Computed values

When tetragonal Sn$_{3}$GeSe$_{4}$ (P4/mmm) is calculated with PBEsol, the volume of the conventional unit cell is 201.1 Å³ and the number of formula units Z is 1.
When Nowotny–Juza LiZnP is calculated with PBEsol, the unit-cell volume (Z = 4) is 181.7 Å³ and the volume per atom is 15.14 Å³.
When NiSn4 (I4/mmm) is calculated with HSE06, the unit-cell volume (10 atoms) is 235.5 Å³.
We ran r²SCAN+D3(BJ) on Cs2Rb2OAt2 (I4/mmm) and found that its volume of the conventional unit cell (14 atoms) is 616.0 Å³ and its volume per atom is 44.00 Å³.
When TaFeGa5 (P4/mmm) is calculated with rSCAN, the unit cell volume is 106.0 Å³, the number of atoms in the cell is 7 and the volume per atom is 15.14 Å³.
When Li2YSbTe2Se2 (P2/m) is calculated with LDA, the unit cell volume is 194.8 Å³ and the number of atoms in the cell is 8.
We ran r2SCAN on orthorhombic CrUO$_{4}$ (Pbcn) and found that its volume of the conventional unit cell is 292.6 Å³ and its number of atoms in the cell is 24.
When cubic Eu$_{3}$CdO (Pm$\bar{3}$m) is calculated with r2SCAN, the unit cell volume (5 atoms) is 128.2 Å³.
When tetragonal CaPd$_{2}$Au$_{4}$ (I4/mmm) is calculated with r2SCAN, the volume of the unit cell (Z = 2) is 259.4 Å³.
When C4H5N3O5 (P-1) is calculated with r²SCAN+D3(BJ), the volume of the unit cell (34 atoms) is 318.2 Å³.
When Mo3WSe8 (Pm) is calculated with r²SCAN+D3(BJ), the volume of the unit cell (12 atoms) is 245.6 Å³.
When orthorhombic CuAgSn$_{8}$ (C222) is calculated with PBEsol, the conventional cell volume (Z = 2) is 483.0 Å³ and the volume per atom is 24.15 Å³.
We ran LAK on tetragonal Al$_{3}$PAs$_{2}$ (I$\bar{4}$m2) and found that its unit cell volume is 270.8 Å³ and its number of atoms in the cell is 12.
We ran PET-OMat-S (machine-learned potential) on Ga5Al2As3Sb4 (R3m) and found that its unit-cell volume (hexagonal axes, 42 atoms) is 1146 Å³ and its volume per atom is 27.30 Å³.
When orthorhombic GaAlPBi (Pmm2) is calculated with B3LYP, the cell volume V is 107.1 Å³ and the number of atoms in the cell is 4.
When SnTe (Pnma) is calculated with PET-OMat-S (machine-learned potential), the volume of the unit cell (Z = 4) is 263.1 Å³ and the volume per atom is 32.88 Å³.
We ran PBEsol on Ge3C (Pmn21) and found that its cell volume (Z = 2) is 135.4 Å³.
When cubic YRuAl$_{3}$ (Pm$\bar{3}$m) is calculated with r2SCAN, the volume of the conventional unit cell (Z = 3) is 263.4 Å³ and the volume per atom is 17.56 Å³.
When orthorhombic V$_{2}$AsP (Amm2) is calculated with PET-OMat-S (machine-learned potential), the cell volume (24 atoms) is 344.6 Å³ and the volume per atom is 14.36 Å³.
When beta-BiI is calculated with r²SCAN+D3(BJ), the unit-cell volume (Z = 8) is 654.1 Å³.
When rhombohedral Rb$_{4}$KH$_{5}$ (R$\bar{3}$m) is calculated with r2SCAN, the unit cell volume (hexagonal axes) is 784.3 Å³ and the number of formula units Z is 3.
When Mo is calculated with optB86b-vdW, the unit cell volume is 31.07 Å³ and the number of atoms in the cell is 2.
When cubic MoTc (Pm$\bar{3}$m) is calculated with r2SCAN, the conventional cell volume (Z = 1) is 29.98 Å³.
We ran PBE on Si5Ge3 (P1) and found that its volume of the unit cell is 156.8 Å³ and its number of atoms in the cell is 8.